Calculated properties

With rev-vdW-DF2, we obtain for NaCoCl3 (Cmc2_1) a unit cell volume of 480.9 Å³ and a number of formula units Z of 4.

With r2SCAN+rVV10, we obtain for K2HgCdSb2 (P-6m2) a unit cell volume of 200.5 Å³ and a number of atoms in the cell of 6.